According to HSE06, tetragonal Ta₂Hf₅ (I4/mmm) has a cell volume V of 302.9 Å³ and a number of atoms in the cell of 14.

According to HSE06, orthorhombic V₂NbCN₂ (Imm2) has a cell volume V of 242.3 Å³ and a number of formula units Z of 4.

According to PBEsol, trigonal Ti₃Mo₃C₄Si₂ (P3m1) has a cell volume V (12 atoms) of 140.1 Å³.

At the MACE-MPA-0 (machine-learned potential) level, trigonal SrRhO₆I (P312) shows a cell volume V (9 atoms) of 133.0 Å³.

At the LDA level, WC-type zirconium monotelluride shows a cell volume V (Z = 1) of 45.36 Å³ and a volume per atom of 22.68 Å³.

According to r²SCAN+U, monoclinic WTeO₆ (P2₁/c) has a cell volume V of 387.8 Å³, a number of formula units Z of 4 and a volume per atom of 12.12 Å³.

According to r2SCAN, tetragonal Sr₂La₇Fe₂N₉ (I4/mmm) has a cell volume V (40 atoms) of 735.2 Å³ and a volume per atom of 18.38 Å³.

According to PBEsol, AgZnIn2 (R-3m) has a cell volume V (hexagonal axes) of 240.4 Å³, a number of atoms in the cell of 12 and a volume per atom of 20.03 Å³.

At the r2SCAN level, tetragonal BaRuN (P4₂/mmc) shows a cell volume V (6 atoms) of 125.2 Å³.

According to HSE06, Ca3Zn2P4 (C2/m) has a cell volume V (Z = 2) of 369.0 Å³.

According to r2SCAN, orthorhombic Ca₄Cu₃Si (Pmm2) has a cell volume V of 191.8 Å³, a number of atoms in the cell of 8 and a volume per atom of 23.97 Å³.

At the r2SCAN level, Sr2AgCd (Fm-3m) shows a cell volume V (16 atoms) of 501.3 Å³.

At the r²SCAN+rVV10 level, monoclinic K₂Zn₃Si₂Se₈ (C2) shows a cell volume V of 721.2 Å³ and a number of formula units Z of 2.

According to HSE06, tetragonal calcium zirconium oxide (CaZrO₃) (I4/mcm) has a cell volume V (20 atoms) of 263.1 Å³.

According to AM05, orthorhombic titanium monosilicide (TiSi) (Cmmm) has a cell volume V of 56.47 Å³ and a number of atoms in the cell of 4.

At the SevenNet-l3i5 (machine-learned potential) level, orthorhombic Ru₂NiAl₃ (Cmmm) shows a cell volume V (12 atoms) of 158.5 Å³.

According to PBE+U, orthorhombic Co₃SiO₅ (Pmn2₁) has a cell volume V (18 atoms) of 197.6 Å³.

At the PBEsol level, MgZnCdO3 (P1) shows a cell volume V of 157.0 Å³ and a number of formula units Z of 2.

According to r2SCAN, orthorhombic Re₂IrB₆ (Pmmn) has a cell volume V (18 atoms) of 166.0 Å³.

At the GFN1-xTB (tight binding) level, tetragonal In₃P₂As (I4̄m2) shows a cell volume V of 324.5 Å³ and a number of atoms in the cell of 12.

According to PBE, orthorhombic Mg₃ZnO₄ (Cmmm) has a cell volume V of 156.0 Å³, a number of atoms in the cell of 16 and a volume per atom of 9.747 Å³.

According to PET-OMAD-S (machine-learned potential), GaAlP2 (R3m) has a cell volume V (hexagonal axes) of 245.8 Å³ and a number of formula units Z of 3.

According to r2SCAN, cubic ZrIn₆ (Fm3̄m) has a cell volume V of 700.6 Å³ and a number of atoms in the cell of 28.

At the PET-MAD-S 1.6 (machine-learned potential) level, Rb2SnCl6 (P-3m1) shows a cell volume V of 263.0 Å³ and a number of atoms in the cell of 9.

According to PBE, hcp lanthanum metal (P6₃/mmc) has a cell volume V of 75.35 Å³ and a number of atoms in the cell of 2.

According to r2SCAN, LaMg2 (P6/mmm) has a cell volume V (3 atoms) of 85.35 Å³.

At the PBE level, rhombohedral AgRuO₃ (R3̄c) shows a cell volume V (hexagonal axes) of 790.8 Å³, a number of atoms in the cell of 60 and a volume per atom of 13.18 Å³.

According to HSEsol, hexagonal pentatitanium trisilicide has a cell volume V (16 atoms) of 237.4 Å³.

According to rev-vdW-DF2, Sb2Po2Se (R-3m) has a cell volume V (hexagonal axes, Z = 3) of 488.6 Å³.

At the r²SCAN+D3(BJ) level, triclinic silver(II) trifluoromethanesulfonate (AgC₂S₂O₆F₆) (P1̄) shows a cell volume V of 229.6 Å³ and a number of atoms in the cell of 17.

At the PET-OMat-S+D3(BJ) (machine-learned potential) level, indium(III) arsenide (InAs) shows a cell volume V of 228.8 Å³ and a number of atoms in the cell of 8.

According to PBEsol, monoclinic BaSrBi₂O₂Se₃ (Cm) has a cell volume V of 449.3 Å³ and a number of atoms in the cell of 18.